First-principles data

Within vdW-DF2, Au5Se (P-62m) is found to have a cell volume V (6 atoms) of 127.3 Å³. Within optB86b-vdW, orthorhombic FeLaO3 (Pnma) is found to have a volume of the conventional unit cell of 228.4 Å³ and a number of atoms in the cell of 20.